First-principles data

the study of doping limits (r2SCAN, against HSE06's band edges) run on T2-MgAl2C2 (P-3m1) finished: n-type pinning energy below the CBM = 0.24 eV, Fermi-level limit for hole doping, measured upward from the top of the valence band = -0.02 eV, min(n-type doping limit below CBM, p-type doping limit above VBM) = -0.02 eV
the study of doping limits (r2SCAN, against HSE06's band edges) run on BiLa3O6 (R-3) finished: n-type pinning energy below the CBM = 2.28 eV, Fermi-level limit for hole doping, measured upward from the top of the valence band = 0.67 eV
the study of doping limits (r2SCAN, against HSE06's band edges) run on Ga2MgSiN4 (I-42m) finished: n-type pinning energy below the CBM = 0.39 eV, Fermi-level limit for hole doping, measured upward from the top of the valence band = 1.71 eV, larger of the n-type and p-type doping limits = 1.71 eV
the study of doping limits (r2SCAN+rVV10, against HSE06's band edges) run on TiZrS4 (P-3m1) finished: n-type pinning energy below the CBM = -0.69 eV, Fermi-level limit for hole doping, measured upward from the top of the valence band = 0.92 eV
the study of doping limits (r2SCAN+rVV10, against HSE06's band edges) run on WTe3O12 (P-1) finished: n-type pinning energy below the CBM = -0.19 eV, Fermi-level limit for hole doping, measured upward from the top of the valence band = 1.58 eV
the study of doping limits (r2SCAN, against HSE06's band edges) run on Sc2LaN3 (P-3m1) finished: n-type pinning energy below the CBM = -1.21 eV
the study of doping limits (r2SCAN, against HSE06's band edges) run on BePo (F-43m) finished: n-type pinning energy below the CBM = 0.96 eV, Fermi-level limit for hole doping, measured upward from the top of the valence band = -0.90 eV